{"formula": "TaAu5", "sg": "P4/mmm, tetragonal", "xc": "DFT-r2SCAN", "plasma frequency [eV]": 6.00, "rms Fermi velocity [×10⁵ m/s]": 7.25, "resistivity times mean free path [×10⁻¹⁶ Ω m²]": 11.0, "lowest plasma frequency [eV]": 4.98, "highest plasma frequency [eV]": 6.45, "resistivity times mean free path along best axis [×10⁻¹⁶ Ω m²]": 9.39}
{"formula": "TiMnNiGa", "sg": "F-43m, cubic", "xc": "DFT-r2SCAN", "plasma frequency [eV]": 1.96, "rms Fermi velocity [×10⁵ m/s]": 1.39, "resistivity times mean free path [×10⁻¹⁶ Ω m²]": 19.7}
{"formula": "Ti6FeNi", "sg": "I4/mmm, tetragonal", "xc": "DFT-r2SCAN", "plasma frequency [eV]": 2.47, "rms Fermi velocity [×10⁵ m/s]": 1.97, "resistivity times mean free path [×10⁻¹⁶ Ω m²]": 17.4, "lowest plasma frequency [eV]": 1.94, "highest plasma frequency [eV]": 2.70, "resistivity times mean free path along best axis [×10⁻¹⁶ Ω m²]": 15.1}
{"formula": "CeNiBiH2", "sg": "P63/mmc", "xc": "DFT-r2SCAN", "plasma frequency [eV]": 1.78, "rms Fermi velocity [×10⁵ m/s]": 3.32, "resistivity times mean free path [×10⁻¹⁶ Ω m²]": 55.1, "lowest plasma frequency [eV]": 1.42, "highest plasma frequency [eV]": 2.33, "resistivity times mean free path along best axis [×10⁻¹⁶ Ω m²]": 32.9}
{"formula": "Cr2Ir3B5", "sg": "Imm2, orthorhombic", "xc": "DFT-r2SCAN", "plasma frequency [eV]": 2.37, "rms Fermi velocity [×10⁵ m/s]": 2.63, "resistivity times mean free path [×10⁻¹⁶ Ω m²]": 24.8, "lowest plasma frequency [eV]": 1.87, "highest plasma frequency [eV]": 2.90, "resistivity times mean free path along best axis [×10⁻¹⁶ Ω m²]": 16.9}
{"formula": "VMn", "sg": "Pm-3m, cubic", "xc": "DFT-r2SCAN", "plasma frequency [eV]": 4.74, "rms Fermi velocity [×10⁵ m/s]": 4.14, "resistivity times mean free path [×10⁻¹⁶ Ω m²]": 10.3, "spin polarisation of current [%]": 43}
{"formula": "K3Sr(BO3)2", "sg": "P-3m1", "xc": "DFT-r2SCAN", "plasma frequency [eV]": 0.98, "rms Fermi velocity [×10⁵ m/s]": 1.16, "resistivity times mean free path [×10⁻¹⁶ Ω m²]": 62.6, "lowest plasma frequency [eV]": 0.17, "highest plasma frequency [eV]": 1.19, "resistivity times mean free path along best axis [×10⁻¹⁶ Ω m²]": 42.3}
{"formula": "Y4ScIn", "sg": "P21/m, monoclinic", "xc": "DFT-r2SCAN", "plasma frequency [eV]": 1.63, "rms Fermi velocity [×10⁵ m/s]": 1.92, "resistivity times mean free path [×10⁻¹⁶ Ω m²]": 38.4, "lowest plasma frequency [eV]": 1.48, "highest plasma frequency [eV]": 1.80, "resistivity times mean free path along best axis [×10⁻¹⁶ Ω m²]": 34.1}